Calculated properties

With LDA+SOC, we obtain for B1 Be2 F2 O3 Rb1 in R32, no. 155 a unit cell volume (hexagonal axes, Z = 3) of 315.8 Å³.
With PBEsol, we obtain for C5 Hf7 Ta1 in Cm, no. 8 a unit cell volume of 379.9 Å³, a number of formula units Z of 2 and a volume per atom of 14.61 Å³.
With PBEsol, we obtain for Bi2 Fe2 Rb1 in I4/mmm, no. 139 a unit cell volume (Z = 2) of 243.7 Å³.
With MACE-MPA-0 (machine-learned potential), we obtain for Cl6 K3 Sc1 in Fm-3m, no. 225 a unit cell volume of 1301 Å³ and a number of formula units Z of 4.
Calculations on Cu1 In12 Nb8 Ni3 in R-3m, no. 166 with PBEsol yield a unit cell volume (hexagonal axes) of 1288 Å³ and a number of formula units Z of 3.
Calculations on Ga1 Ir3 in I4/mcm, no. 140 with r2SCAN yield a unit cell volume (Z = 4) of 228.6 Å³.
Calculations on F15 Tc2 V3 in P1, no. 1 with r2SCAN+U yield a unit cell volume (Z = 1) of 305.8 Å³.
With rev-vdW-DF2, we obtain for cubic NaTaO3 in Pm-3m a unit cell volume of 62.20 Å³, a number of formula units Z of 1 and a volume per atom of 12.44 Å³.